First-principles data

crystal; symmetry; theory; result
tetragonal WPt3; P4/mmm, no. 123; DFT-HSE06; "unit cell volume 60.65 Å³; number of atoms in the cell 4"
tetragonal Ti6Nb2Pd3Pt; I4mm, no. 107; GAM; unit cell volume (24 atoms) 397.9 Å³
monoclinic PbGeS2Se2; C2/m, no. 12; DFT (LDA); "unit cell volume (Z = 2) 250.8 Å³; volume per atom 20.90 Å³"
tetragonal Sr2MgPd4Sb3; P-4m2, no. 115; DFT-r2SCAN; "unit cell volume (Z = 1) 228.1 Å³; volume per atom 22.81 Å³"
Pt4Sb3As; P-6m2; DFT-r2SCAN; "unit cell volume 161.4 Å³; number of formula units Z 1"
rhombohedral Mg6Zn7GaTe7Se7; R3, no. 146; HSEsol; "unit cell volume (hexagonal axes) 4546 Å³; number of formula units Z 6; volume per atom 27.06 Å³"
rhombohedral La7PBr12; R-3, no. 148; r2SCAN+rVV10; "unit cell volume (hexagonal axes) 2059 Å³; number of formula units Z 3"
tetragonal MgNb2Ti; P4/mmm, no. 123; LAK; "unit cell volume 76.69 Å³; number of atoms in the cell 4"